DFT results

GeSb₄Te₄ [P3̄m1] was studied in r²SCAN+D4, where its conventional cell volume (Z = 1) equals 279.7 Å³.

KTi₅Se₈ [C2/m] was studied in r2SCAN, where its conventional cell volume equals 614.3 Å³ and its number of formula units Z equals 2.

Within r²SCAN+rVV10, double perovskite Ba2ScTaO6 [Fm-3m] is found to have a volume of the conventional unit cell of 553.6 Å³ and a number of atoms in the cell of 40.

Within r2SCAN, NdNiC₂ [Amm2] is found to have a unit cell volume (8 atoms) of 105.8 Å³.

HgWS₂ [P6̄m2] was studied in r²SCAN+rVV10, where its conventional cell volume equals 239.5 Å³, its number of atoms in the cell equals 12 and its volume per atom equals 19.96 Å³.

L12 scandium trialuminide was studied in r2SCAN, where its unit cell volume (4 atoms) equals 68.23 Å³.

Within r²SCAN+rVV10, MgSc₃Fe₂ [P4/mmm] (remark: doubtful: the cells may be in different spin or electronic states, so their differences needn't come from the stated change) is found to have a unit-cell volume of 105.8 Å³ and a number of formula units Z of 1.

Within PET-OMat-S (machine-learned potential), Sc₃Al₂InN₆ [Cm] is found to have a volume of the conventional unit cell (Z = 2) of 260.1 Å³.

NaSr2SiI [P4mm] was studied in PET-MAD-S 1.6 (machine-learned potential), where its unit cell volume (Z = 1) equals 210.5 Å³.

Within r2SCAN, Hf₂GaC [R3m] is found to have a cell volume (hexagonal axes, 12 atoms) of 195.1 Å³.

cadmium phosphinate (Cd(H₂PO₂)₂) [C2/c] was studied in r²SCAN+rVV10, where its volume of the unit cell equals 514.8 Å³ and its number of formula units Z equals 4.

CdZn₃S₄ [P3m1] was studied in PET-OMAD-S (machine-learned potential), where its unit cell volume equals 164.2 Å³, its number of formula units Z equals 1 and its volume per atom equals 20.53 Å³.

Within r2SCAN, K2CdGe [Cmcm] is found to have a unit cell volume (16 atoms) of 537.8 Å³ and a volume per atom of 33.61 Å³.

Within HSEsol+SOC, K₄Cu₃Ag [Pmm2] is found to have a unit-cell volume (Z = 1) of 264.6 Å³.

Within SevenNet-l3i5 (machine-learned potential), CdZn₅SeTe₅ [P3m1] is found to have a volume of the conventional unit cell (Z = 1) of 356.8 Å³ and a volume per atom of 29.73 Å³.

Within LDA, NiCu [Pm3̄m] is found to have a volume of the unit cell of 20.86 Å³ and a number of atoms in the cell of 2.